Computed values

crystal & space group & functional & result \\
\hline
CoNiPtSi6 & Imm2 & PBEsol & cell volume (Z = 2) 246.7 Å³; volume per atom 13.71 Å³ \\
ordered ZrWAl0.75Ga0.25 & Amm2 & HSE12+SOC & cell volume (24 atoms) 432.6 Å³; volume per atom 18.03 Å³ \\
ordered In0.25Al0.75As0.5Sb0.5 & P3m1 & r2SCAN & cell volume (8 atoms) 219.3 Å³ \\
Ba3BiO9Te2 & P-3m1 & r2SCAN & cell volume (Z = 1) 243.8 Å³ \\
rock-salt NaCl & Fm-3m & r2SCAN+rVV10 & cell volume 172.6 Å³; number of atoms in the cell 8; volume per atom 21.57 Å³ \\
Al3C5Zr3 & P6_3/mmc & r2SCAN & cell volume 268.4 Å³; number of formula units Z 2 \\
SrLaAgS3 & C2/m & r2SCAN+rVV10 & cell volume (24 atoms) 594.2 Å³ \\
Sc5Ge3 & P63/mcm & r2SCAN & cell volume (16 atoms) 321.9 Å³ \\
Br5K2La & Pnma & r2SCAN+rVV10 & cell volume 1019 Å³; number of formula units Z 4; volume per atom 31.85 Å³ \\
ordered In0.2Ga0.2Al0.6N & R3m & MACE-MPA-0 (machine-learned potential) & cell volume (hexagonal axes, 30 atoms) 354.0 Å³ \\
W3MoRh2 & Fmm2 & PBEsol & cell volume 370.7 Å³; number of formula units Z 4 \\
MgNb8Mo7O32 & Cm & r2SCAN+U & cell volume (96 atoms) 1143 Å³ \\
Zr3SnO8 & Immm & rigid-ion Morse (force field) & cell volume (24 atoms) 302.4 Å³ \\
Al2GeN4Zn & I-4 & HSE06 & cell volume 173.2 Å³; number of formula units Z 2; volume per atom 10.83 Å³ \\
Cr2Mg3O7 & Cmc2_1 & r2SCAN+U & cell volume (48 atoms) 457.4 Å³ \\
Lu4SnTe4 & C2/m & PET-OMAD-S (machine-learned potential) & cell volume (Z = 2) 545.9 Å³; volume per atom 30.33 Å³ \\